First-principles data

At the r2SCAN level, Zr6N (P-31m) shows a phonon entropy Sph(50 K) of 18.2 J/(mol K), a phonon entropy Sph(100 K) of 70.7 J/(mol K), a phonon entropy Sph(200 K) of 158.2 J/(mol K), a phonon entropy Sph(298 K) of 219.8 J/(mol K), a phonon entropy Sph(600 K) of 336.0 J/(mol K) and a phonon entropy Sph(1000 K) of 423.5 J/(mol K).
At the r²SCAN+rVV10 level, Bi2Ba2O2Te3 (C2/m) shows a CV at 50 K of 111.6 J/(mol K), a CV at 100 K of 164.7 J/(mol K), a CV at 200 K of 198.9 J/(mol K), a CV at 298 K of 211.5 J/(mol K), a CV at 600 K of 220.5 J/(mol K) and a CV at 1000 K of 223.2 J/(mol K).